Task: estimate the SCAN result for TiPdGe in F$\bar{4}$3m (remark: doubtful: it includes the strain energy of another functional's geometry).
Answer: relative energy vs. the Pnma polymorph 27.23 meV per atom